Simulation summary

Task: estimate the r2SCAN meta-GGA result for Cs2ZrO3 (cesium zirconate) (Cmcm, orthorhombic).
Answer: energy of formation -2.67 eV per atom